DFT results

At the r2SCAN with HSE06 band edges level, NbGa₃ on a β-Ga₂O₃(100) substrate (remark: this method failed its lab check) shows an electron barrier of 0.72 eV and a hole barrier of 3.46 eV.

According to HSE06 + SOC, p-type carriers in CaAgGaF₆ in P3̄1c (remark: The holes are so heavy that they may hop rather than move in bands, which the calculation assumes) has a Seebeck coefficient at 900 K (doping 1e+18 per cm³) of 863 μV/K, a Seebeck coefficient at 900 K (doping 1e+19 per cm³) of 664 μV/K, a Seebeck coefficient at 900 K (doping 1e+20 per cm³) of 466 μV/K and a Seebeck coefficient at 900 K (doping 1e+21 per cm³) of 266 μV/K.

At the HSE06 level, PtPdNi₄ in F4̄3m (remark: doubtful: the run may have ended in a false, metastable or unconverged electronic or spin state) shows a volume of 12.4 Å³/atom.

According to r2SCAN, Ce₂Te₄O₁₁Cl₂ in P1̄ has a shear modulus of 16.6 GPa, a Young's modulus of 41.0 GPa, a Poisson ratio of 0.23, a density of 4.76 g/cm³, a hydrostatic bulk modulus of 17.4 GPa and a universal anisotropy index of 2.9.

At the HSE06 level, AgPb₂Cl₅ in C2/c shows a theoretical band gap of 3.51 eV.

According to r2SCAN, K₂Pb(CO₃)₂ in R3̄m has an energy above hull of 18 meV/atom, a cohesive energy of 5.06 eV/atom, a density of 4.05 g/cm³ and a formation energy with spin-orbit coupling of -1.678 eV/atom.

According to r2SCAN+rVV10, hexagonal Ti₂AlC(0001) grown on PbFCl-type BaHCl(001) (remark: this method failed a lab check: work of separation) has a work of separation of 1.02 J/m².

According to HSE06, CH₄FMgNa₃O₇P₂ in P2₁/m has a theoretical band gap of 6.93 eV.

According to vdW-DF-cx, CuAsO₄ in C2/m (remark: doubtful: it relaxed to a cell whose proportions differ from the given one's by over 8%) has a theoretical smallest direct gap of 0.891 eV.

According to r2SCAN+rVV10, CsRbNa2Cl4 in P2/m has an energy above hull of 62 meV/atom, a cohesive energy of 3.31 eV/atom and a density of 2.91 g/cm³.

According to r2SCAN+rVV10 with HSE06 band edges, a hexagonal Pt₂Ge(101̄0)/orthorhombic Si₂CN₄(100) Schottky contact (remark: this method failed a lab check: a barrier's change between two metals on one substrate) has an electron barrier of 3.93 eV and a hole barrier of 1.83 eV.

At the r2SCAN level, CoSbS in P2₁3 shows an energy above hull of 21 meV/atom, a cohesive energy of 3.76 eV/atom, a density of 7.12 g/cm³ and a formation energy with spin-orbit coupling of -0.348 eV/atom. In the lab, it shows a density of 7.08 g/cm³ (ullmannite type, 298 K, high-pressure modification, X-ray density).

At the r2SCAN level, ScHfCo in C2/m shows a shear modulus of 42.1 GPa, a Young's modulus of 110 GPa, a Poisson ratio of 0.31, a density of 8.38 g/cm³, a hydrostatic bulk modulus of 95.2 GPa and a universal anisotropy index of 0.46.

At the r2SCAN+rVV10 level, orthorhombic Ag₃Sn(001) grown on rhombohedral LiNbO₃(112̄0) (remark: this method failed a lab check: work of separation) shows a work of separation of 0.492 J/m².

According to r2SCAN with HSE06 band edges, the point defect K_Ba in BaAg₂PdF₆ in C2/m (in the growth that favours it most) has a formation energy with Fermi level in mid gap of -0.18 eV.

According to r2SCAN+rVV10, Mg₂HgZnSe₄ in I4̄2m (at 300 K) has a frequency below which heat is carried in 100 nm grains (50%) of 61 cm-1 and a frequency below which heat is carried in 100 nm grains (90%) of 118 cm-1.

According to r2SCAN, Y₅Bi₄S in I4/m has a theoretical band gap of 0.00 eV.

At the r2SCAN level, amorphous 96.4SiO₂·3.6Al₂O₃ (remark: a learned potential made the glass) shows a static dielectric constant of 4.019.

At the LDA level, Na₂CdBr₄ in Cmmm shows a volume of 26.8 Å³/atom.

According to r2SCAN, LaCu in Cmcm has a permittivity at 633 nm (ε1) of -9.2 and a permittivity at 633 nm (ε2) of 15.

At the PBEsol level, InAl4SbAs4 in R3m shows a volume of 25.1 Å³/atom.

According to PBEsol, WSe3 in Im-3 has a lowest optical phonon at the zone centre (negative if imaginary) of 86.52 cm⁻¹.

At the r2SCAN level, Ti5CoGa4 in P4/mmm shows a volume of 15.0 Å³/atom.

At the r2SCAN+rVV10 level, Ag₂HgSnS₄ in I4̄2m shows a shear modulus of 12.5 GPa, a Young's modulus of 35.0 GPa, a Poisson ratio of 0.40, a density of 5.66 g/cm³, a hydrostatic bulk modulus of 60.7 GPa and a universal anisotropy index of 1.2. As measured, Ag2HgSnS4 (orthorhombic) has a density of 5.774 g/cm³ (calculated from lattice parameters, X-ray).